Calculated properties

| Compound | Symmetry | Theory | Result |
|---|---|---|---|
| Cs2 P2 Rb1 | C2/c, #15 | r²SCAN+rVV10 | unit cell volume (20 atoms) 741.0 Å³; volume per atom 37.05 Å³ |
| Ta8Al | I4/mmm | BEEF-vdW | unit cell volume (Z = 2) 326.2 Å³; volume per atom 18.12 Å³ |
| Al2 As2 B1 P1 | I-4m2, #119 | r²SCAN+D3(BJ) | cell volume V (12 atoms) 225.1 Å³ |
| O6 Sb1 Y1 Zr1 | P312, #149 | HSE06 | unit cell volume (Z = 1) 119.4 Å³ |
| Pd4 Sc1 Sr2 Y1 Zn4 | C2/m, #12 | PBEsol | unit cell volume 499.7 Å³; number of formula units Z 2 |
| Br6 In5 Na1 | C2/m, #12 | r²SCAN+rVV10 | volume of the unit cell (24 atoms) 752.9 Å³ |
| tetragonal plumbous oxide | - | LDA | unit cell volume (4 atoms) 75.55 Å³ |
| Cd2 Pb2 S3 Te1 | Pm, #6 | r2SCAN | cell volume V 242.6 Å³; number of formula units Z 1; volume per atom 30.33 Å³ |